Simulation summary

With r2SCAN+rVV10, we obtain for BaAuVTe3 [P2_1/m] an EFG V_zz (Ba) of 3.01 ×10²¹ V/m², an asymmetry parameter of the electric field gradient at Ba of 0.71, a Ba quadrupolar coupling magnitude of 17.2 MHz, a highest Ba NQR frequency of 9.28 MHz, an EFG V_zz (V) of -3.81 ×10²¹ V/m² and an asymmetry parameter of the electric field gradient at V of 0.44.
With r2SCAN meta-GGA, we obtain for V5Fe4Co [P4/mmm] a magnetization M of 0.07 μB per atom.
Calculations on YScAu2Ga2 [P-3m1] with r2SCAN meta-GGA yield an EFG V_zz (Ga) of 10.7 ×10²¹ V/m², an asymmetry parameter of the electric field gradient at Ga of 0.00, a Ga quadrupolar coupling magnitude of 44.1 MHz and a highest Ga NQR frequency of 22.0 MHz.
Calculations on Mg14TiZn [P-6m2] with r2SCAN meta-GGA yield a minimum magnesium–zinc bond distance d_min of 3.04 angstrom, a Mg–Mg nearest-neighbor distance of 3.05 angstrom and a minimum magnesium–titanium bond distance d_min of 3.09 angstrom.